DFT results

We ran r²SCAN+rVV10 on tetragonal NpNTe (No. 129) and found that its formation energy relative to the convex hull is 30 meV/atom, its cohesive energy per atom is 5.42 eV per atom, its Fermi-level density of states is 0.61 per eV per atom, its γ_band is 4.32 mJ/(mol K²), its ρ_calc is 10.73 g cm⁻³ and its spin-orbit-corrected formation energy per atom is -1.372 eV per atom.
When orthorhombic InY (No. 63) is calculated with r2SCAN, the formation energy relative to the convex hull is 0.0 meV/atom, the cohesive energy per atom is 3.88 eV per atom, the Fermi-level density of states is 0.62 per eV per atom, the γ_band is 2.90 mJ/(mol K²) and the ρ_calc is 5.97 g cm⁻³.
We ran r2SCAN on rhombohedral Al2InAu4La (No. 166) and found that its formation energy relative to the convex hull is 94 meV/atom, its cohesive energy per atom is 3.96 eV per atom, its Fermi-level density of states is 0.31 per eV per atom, its γ_band is 5.84 mJ/(mol K²), its ρ_calc is 10.93 g cm⁻³ and its spin-orbit-corrected formation energy per atom is -0.579 eV per atom.
We ran r2SCAN on tetragonal Al3Zr12Sc (No. 123) and found that its formation energy relative to the convex hull is 31 meV/atom, its cohesive energy per atom is 5.40 eV per atom, its Fermi-level density of states is 1.01 per eV per atom, its γ_band is 37.9 mJ/(mol K²) and its ρ_calc is 5.86 g cm⁻³.
When Mg6AgAu5 (Cmmm) is calculated with r2SCAN, the formation energy relative to the convex hull is 1 meV/atom, the cohesive energy per atom is 3.07 eV per atom, the Fermi-level density of states is 0.26 per eV per atom, the γ_band is 7.4 mJ/(mol K²), the ρ_calc is 9.76 g cm⁻³ and the spin-orbit-corrected formation energy per atom is -0.559 eV per atom.
We ran r²SCAN+rVV10 on rhombohedral Lu7Cs2CCl18 (No. 148) and found that its formation energy relative to the convex hull is 0.0 meV/atom, its cohesive energy per atom is 4.78 eV per atom, its Fermi-level density of states is 0.36 per eV per atom, its γ_band is 23.8 mJ/(mol K²) and its ρ_calc is 4.89 g cm⁻³.
We ran r2SCAN on monoclinic Al3Ga6Mg (No. 11) and found that its formation energy relative to the convex hull is 103 meV/atom, its cohesive energy per atom is 2.90 eV per atom, its Fermi-level density of states is 0.38 per eV per atom, its γ_band is 9.0 mJ/(mol K²) and its ρ_calc is 5.06 g cm⁻³.
When tetragonal Zn2CuPt2CoTi2 (No. 115) is calculated with r2SCAN, the formation energy relative to the convex hull is 0.0 meV/atom, the cohesive energy per atom is 4.64 eV per atom, the Fermi-level density of states is 0.49 per eV per atom, the γ_band is 9.12 mJ/(mol K²), the ρ_calc is 11.01 g cm⁻³ and the spin-orbit-corrected formation energy per atom is -0.593 eV per atom.